Within r2SCAN meta-GGA, SrEuO(BO3) in Pnma is found to have an electron effective mass along b of 8.0 m₀.